First-principles data

r²SCAN gives D019 Ti3In a critical temperature Tc (Coulomb pseudopotential μ* = 0.10) of 0.15 K and a critical temperature Tc (Coulomb pseudopotential μ* = 0.16) of 0.00 K.